{"formula": "HgGeS", "sg": "P2₁/m, #11", "xc": "r2SCAN+rVV10", "magnetic moment [μB/formula unit]": 0.00}
{"formula": "Fe₄Ge₃", "sg": "P3̄m1, #164", "xc": "r2SCAN", "remark": "the magnetic order is undecided", "magnetic moment [μB/formula unit]": 4.5}
{"formula": "Al₃Pt₅", "sg": "Cmmm, #65", "xc": "PBE", "magnetic moment [μB/formula unit]": 0.00}
{"formula": "WTi₂Si₂", "sg": "P4/mbm, #127", "xc": "r2SCAN", "magnetic moment [μB/formula unit]": 0.00}
{"formula": "Sr5Nb2O10", "sg": "C2", "xc": "r2SCAN", "magnetic moment [μB/formula unit]": 0.00}
{"formula": "PdTe2", "sg": "P-3m1", "xc": "rev-vdW-DF2", "magnetic moment [μB/formula unit]": 0.00}
{"formula": "FeSe2", "sg": "I-42d", "xc": "r2SCAN", "magnetic moment [μB/formula unit]": 0.00}
{"formula": "Sr3RuO6", "sg": "R-3", "xc": "r2SCAN", "magnetic moment [μB/formula unit]": 2.0}
{"formula": "hashemite (barium chromate)", "xc": "r2SCAN+U", "magnetic moment [μB/formula unit]": 0.00}
{"formula": "Ca₃Sr₂O₅", "sg": "P2₁/m, #11", "xc": "r2SCAN", "magnetic moment [μB/formula unit]": 0.00}
{"formula": "Ni₂PrSb₂", "sg": "I4/mmm, #139", "xc": "r2SCAN+rVV10", "remark": "not the ground state", "magnetic moment [μB/formula unit]": 2.49}
{"formula": "Y4ScRu3", "sg": "P4/mmm", "xc": "r2SCAN", "remark": "the magnetic order is undecided", "magnetic moment [μB/formula unit]": 0.00}